Computed values

Formula & Space group & Method & Result \\
\hline
BaSr2In2 & P4/mbm, tetragonal & r2SCAN meta-GGA & average QTAIM charge of Ba 0.69 e; average QTAIM charge of Sr 1.27 e; average QTAIM charge of In -1.61 e \\
Ag6CoF12 & P-1 & r2SCAN+U & average QTAIM charge of Ag 1.06 e; average QTAIM charge of Co 1.97 e; average QTAIM charge of F -0.70 e \\
AgInGa2 & C2/m, monoclinic & r2SCAN meta-GGA & average QTAIM charge of Ag -0.33 e; average QTAIM charge of In 0.18 e; average QTAIM charge of Ga 0.07 e \\
Sr2Cu3Ga2 & C2/m, monoclinic & r2SCAN meta-GGA & average QTAIM charge of Sr 1.28 e; average QTAIM charge of Cu -0.51 e; average QTAIM charge of Ga -0.51 e \\
C3H8Cl5N2NaO2Os & P-1, triclinic & r2SCAN+rVV10 & average QTAIM charge of Cl -0.53 e \\
HfAlSi & Cmcm, orthorhombic & r2SCAN meta-GGA & average QTAIM charge of Hf 1.35 e; average QTAIM charge of Al 1.21 e; average QTAIM charge of Si -2.56 e \\
Ba3Ag4Sn4 & Immm, orthorhombic & r2SCAN meta-GGA & average QTAIM charge of Ba 1.30 e; average QTAIM charge of Ag -0.51 e; average QTAIM charge of Sn -0.46 e \\
RbCuInF6 & Imma, orthorhombic & r2SCAN+U & average QTAIM charge of Rb 0.94 e; average QTAIM charge of Cu 1.48 e; average QTAIM charge of In 2.19 e; average QTAIM charge of F -0.77 e \\
WMoTe3Se & P-6m2, hexagonal & r2SCAN+rVV10 & average QTAIM charge of W 0.71 e; average QTAIM charge of Mo 0.88 e; average QTAIM charge of Te -0.34 e; average QTAIM charge of Se -0.57 e \\
LaPdPt & Imma, orthorhombic & r2SCAN meta-GGA & average QTAIM charge of La 1.46 e; average QTAIM charge of Pd -0.53 e; average QTAIM charge of Pt -0.94 e \\
szaibelyite (Mg2[B2O4(OH)](OH)) & - & r2SCAN meta-GGA & average QTAIM charge of Mg 1.77 e; average QTAIM charge of H 0.62 e; average QTAIM charge of B 2.42 e; average QTAIM charge of O -1.60 e \\
DyAlO3 & Pnma & r2SCAN meta-GGA & average QTAIM charge of Dy 2.19 e; average QTAIM charge of Al 2.59 e; average QTAIM charge of O -1.60 e \\
SrCoPdGe2 & I-4m2, tetragonal & r2SCAN meta-GGA & average QTAIM charge of Sr 1.40 e; average QTAIM charge of Co -0.02 e; average QTAIM charge of Pd -0.69 e; average QTAIM charge of Ge -0.34 e \\
MnNi12Sb3 & P4/mmm, tetragonal & r2SCAN meta-GGA & average QTAIM charge of Mn 0.70 e; average QTAIM charge of Ni -0.14 e; average QTAIM charge of Sb 0.32 e \\
C30H38N6O2 & P-1, triclinic & r2SCAN+rVV10 & average QTAIM charge of C 0.29 e; average QTAIM charge of H 0.03 e; average QTAIM charge of O -1.17 e; average QTAIM charge of N -1.28 e \\
NiPd2Te4 & C2/m, monoclinic & r2SCAN meta-GGA & average QTAIM charge of Ni 0.16 e; average QTAIM charge of Pd -0.14 e; average QTAIM charge of Te 0.03 e \\
Ba2TmNbO6 & Fm-3m & r2SCAN meta-GGA & average QTAIM charge of Ba 1.59 e; average QTAIM charge of Tm 2.17 e; average QTAIM charge of Nb 2.86 e; average QTAIM charge of O -1.37 e \\
ZnH2C4O4 & C2/c, monoclinic & r2SCAN meta-GGA & average QTAIM charge of Zn 1.41 e; average QTAIM charge of H 0.13 e; average QTAIM charge of C 0.84 e; average QTAIM charge of O -1.25 e \\
RbPN2 & C2/c, monoclinic & r2SCAN meta-GGA & average QTAIM charge of Rb 0.87 e; average QTAIM charge of P 3.49 e; average QTAIM charge of N -2.18 e \\
Sr2Zn3InAl4 & P-4m2 & r2SCAN meta-GGA & average QTAIM charge of Sr 1.33 e; average QTAIM charge of Zn -1.14 e; average QTAIM charge of In -0.91 e; average QTAIM charge of Al 0.42 e \\
C14H16O4Se & C2/c, monoclinic & r2SCAN+rVV10 & average QTAIM charge of C 0.21 e; average QTAIM charge of H 0.03 e; average QTAIM charge of O -1.18 e; average QTAIM charge of Se 1.23 e \\
Ta14Al & P42/mnm & r2SCAN meta-GGA & average QTAIM charge of Ta -0.01 e; average QTAIM charge of Al 0.15 e \\
Sc6CuP2 & P-62m, hexagonal & r2SCAN meta-GGA & average QTAIM charge of Sc 1.25 e; average QTAIM charge of Cu -2.94 e; average QTAIM charge of P -2.28 e \\
Pd6Zn2As & P42/mnm, tetragonal & r2SCAN meta-GGA & average QTAIM charge of Pd -0.22 e; average QTAIM charge of Zn 0.55 e; average QTAIM charge of As 0.21 e \\